First-principles data

PbCd2Ni6Te3O18 in P63/m / r2SCAN+U / cell volume V: 681.0 Å³ / number of formula units Z: 2